Simulation summary

W₂C (010) covered by YRh₂ (111) by r2SCAN+rVV10 => ideal work of separation 4.49 J/m2, minimum atom–atom distance between film and substrate 2.06 Å, ΔΦ (YRh₂ relative to W₂C) -1.05 eV
Sc₄Ni₃Ga (R-3m) by DFT-r2SCAN => per-atom electron population of the occupied Sc(3d) states 1.9, E_F-referenced center of mass of the occupied Sc 3d partial DOS -2.08 eV, per-atom electron population of the occupied Ni(3d) states 8.9, E_F-referenced center of mass of the occupied Ni 3d partial DOS -2.00 eV, per-atom electron population of the occupied Ga(4s) states 1.3, E_F-referenced center of mass of the occupied Ga 4s partial DOS -6.75 eV
ZrTaC (Pmmn) by DFT-r2SCAN => shortest Ta–C bond length 2.17 Å, shortest Zr–C bond length 2.29 Å
Ti₂WSi₂ (P4/mbm) by DFT-r2SCAN => E_form -0.7 eV per atom
HfZr₂TiN (P4/mmm) by DFT-r2SCAN => optical absorption per unit volume of a small spherical particle in water between 400 and 700 nm 15 μm²/μm³, optical absorption per unit volume of a small spherical particle in water between 700 and 1350 nm 5.7 μm²/μm³
a-Ho₀.₇Al₀.₃O₁.₅/GaN by DFT-r2SCAN (remark: a learned potential made the glass) => mass density of the insulator 7.205 g/cm^3, optical dielectric constant of the insulator 3.499
ZrRhGe (P-62m) by DFT-r2SCAN => 4d-projected local density of states at the Fermi level per eV per zirconium atom 0.90, 4d-projected local density of states at the Fermi level per eV per rhodium atom 0.76, 4s-projected local density of states at the Fermi level per eV per germanium atom 0.032, 4p-projected local density of states at the Fermi level per eV per germanium atom 0.22
NiZnAl₄ (P4/mmm) by DFT-r2SCAN => volume per atom 16 Å3/atom
NiCo₂O₄ (nickel cobaltite) (I4₁/amd), neutral Ni-site vacancy, 28-atom cell by DFT-HSE06 => total spin magnetic moment of the cell 8 Bohr magnetons, largest single-site spin moment (m_max) 1.993 Bohr magnetons
CaAg₂Au₈ (C2/m) by DFT-r2SCAN => average interband dielectric loss factor ε″ over the 800–2500 nm band 47
LaPa₃N₆ (P2₁/m) by DFT-r2SCAN => calculated band gap 1.2 eV
Zn₆SeTe₅ (P3m1) by DFT-PBEsol => lowest zone-center optical phonon frequency (negative if imaginary) 26.22 cm^-1
C15H17N3O (P-1) by r2SCAN+rVV10 => B/G ratio 2.88, compressional wave velocity 3.75 km s⁻¹, v_t 1.83 km s⁻¹, average sound velocity 2.05 km s⁻¹, Debye temperature 298 K, minimal lattice thermal conductivity (k_min) 0.98 W/(m K)
RbGaH₂AsO₄F₃ (C2/c), holes by HSE06 + spin-orbit coupling (remark: The holes are so heavy that they may hop rather than move in bands, which the calculation assumes) => S at carrier concentration 1e+18 cm⁻³ and T = 600 K 838 μV/K, S at carrier concentration 1e+19 cm⁻³ and T = 600 K 640 μV/K, S at carrier concentration 1e+20 cm⁻³ and T = 600 K 442 μV/K, S at carrier concentration 1e+21 cm⁻³ and T = 600 K 243 μV/K
BaSnO₃/Sr₀.₅Ba₀.₅HfO₃ interface, strained to BaSnO₃ (001) by a dielectric-dependent hybrid + spin-orbit coupling => valence band lineup (BaSnO3 measured from Sr0.5Ba0.5HfO3) -0.0721 eV, calculated E_g(BaSnO₃) 3.03 eV, calculated E_g(Sr0.5Ba0.5HfO3) 6.00 eV
YFeGe₃ (I4mm) by DFT-r2SCAN => per-atom electron population of the occupied Y(4d) states 2.1, E_F-referenced center of mass of the occupied Y 4d partial DOS -3.01 eV, per-atom electron population of the occupied Fe(3d) states 7.1, E_F-referenced center of mass of the occupied Fe 3d partial DOS -1.82 eV, per-atom electron population of the occupied Ge(4s) states 1.4, E_F-referenced center of mass of the occupied Ge 4s partial DOS -8.66 eV